First-principles data

Li3Fe2(PO4)3 [R-3], 600 K by r2SCAN+U → third-order force as a percentage of the second-order force for classical thermal displacements 20, four-phonon share of heat-carrying phonon scattering in per cent 21, coherence contribution to lattice thermal conductivity in percent 49
FeRuTe4 [P2/m], 600 K by DFT-r2SCAN → third-order force as a percentage of the second-order force for classical thermal displacements 17, four-phonon share of heat-carrying phonon scattering in per cent 6, coherence contribution to lattice thermal conductivity in percent 1
Gd2Hf2O5S2 [I4/mmm], 300 K by DFT-r2SCAN → third-order force as a percentage of the second-order force for classical thermal displacements 14, four-phonon share of heat-carrying phonon scattering in per cent 6, coherence contribution to lattice thermal conductivity in percent 4
h-MnScO3, 600 K by r2SCAN+U → third-order force as a percentage of the second-order force for classical thermal displacements 22, four-phonon share of heat-carrying phonon scattering in per cent 7, coherence contribution to lattice thermal conductivity in percent 22